DFT results

Q: What does r2SCAN give for Sr2Rh4Bi3 (Cmce, orthorhombic)?
A: The reflectivity (450 nm) is 42 %, the reflectivity (550 nm) is 48 %, the reflectivity (633 nm) is 53 % and the reflectivity (650 nm) is 54 %.

Q: What does r2SCAN + spin-orbit coupling give for free carriers (electrons) in SrP2 (P21/c, monoclinic) (remark: The undoped crystal's own electrons and holes change the coefficient by 10 μV/K or more up to 10¹⁸ per cm³ at 900 K, and the second set's often at heavier doping and lower temperature too. Those values hang on the gap, and on giving electrons and holes the same relaxation time. r2SCAN usually makes a gap too narrow. HSE06 gives these bands a gap of 1.44 eV)?
A: The absolute Seebeck coefficient S(T = 300 K) at doping level N = 1e+18 cm⁻³ is -436 μV/K, the absolute Seebeck coefficient S(T = 300 K) at doping level N = 1e+19 cm⁻³ is -242 μV/K, the absolute Seebeck coefficient S(T = 300 K) at doping level N = 1e+20 cm⁻³ is -90 μV/K and the absolute Seebeck coefficient S(T = 300 K) at doping level N = 1e+21 cm⁻³ is -50 μV/K.

Task: estimate the r2SCAN+rVV10 with HSE06 band edges result for a Ge_Mg center in Cu2MgGeTe4 (I-42m, tetragonal) (remark: further charges may be stable).
Answer: ZPL energy for electron capture by the +1 charge state 0.50 eV, reorganisation energy λ for electron capture by a centre of charge +1 0.17 eV, average phonon energy for electron capture in charge state +1 15 meV, lower limit of the Huang-Rhys parameter for electron capture at q = +1 11.6, classical electron capture barrier ΔEb (initial charge +1) 0.16 eV and peak emission energy Eem for electron capture at charge +1 (if radiative) 0.33 eV

Q: What does r2SCAN shifted to the HSE06 gap give for LaOS (Cmce, orthorhombic)?
A: The theoretical offset of the absorption onset above the band gap is 0.70 eV, the optical absorption edge at 10 μm⁻¹ (direct transitions only) is 4.35 eV, the α_dir(589 nm) is 0.00 per μm and the ideal solar cell efficiency for a 0.5 μm thick absorber with direct absorption only is 2.0 %.

Q: What does r2SCAN shifted to the HSE06 gap give for langasite-type STGS?
A: The refractive index for 589 nm light polarised normal to the c axis is 1.77 and the refractive index nc at 589 nm is 1.81.

Task: estimate the r2SCAN result for Pd2CuSn (Pmmn, orthorhombic).
Answer: Bader volume averaged over Pd sites 16.8 Å^3, Bader volume averaged over Cu sites 11.9 Å^3 and Bader volume averaged over Sn sites 15.9 Å^3

Task: estimate the r2SCAN+rVV10 result for Tl3La2PuTe6 (C2/m).
Answer: nearest-neighbour bond length d(Pu–Te) 3.16 angstrom, nearest-neighbour bond length d(La–Te) 3.22 angstrom and nearest-neighbour bond length d(Tl–Te) 3.44 angstrom

Q: What does r2SCAN give for Fe4NiIr2 (C2/c, monoclinic)?
A: The formation energy per atom is 0.0 eV atom⁻¹.